Computed values

formula & symmetry & functional & result \\
\hline
Rb2SrCaBr6 & P21/c & r²SCAN+rVV10 & principal component of the electric field gradient at the rubidium site -1.52 ×10²¹ V/m²; electric field gradient asymmetry η at the rubidium nucleus 0.07; size of the Rb NMR quadrupolar coupling C$_Q$ 4.90 MHz; max. NQR freq. (Rb) 2.45 MHz; principal component of the electric field gradient at the strontium site 0.76 ×10²¹ V/m²; electric field gradient asymmetry η at the strontium nucleus 0.16 \\
BaGa$_4$O$_7$ & Pmn2$_1$ & r2SCAN meta-GGA & directionally averaged linear thermal expansion coefficient α$_L$ at 1000 K 8.7 10⁻⁶/K \\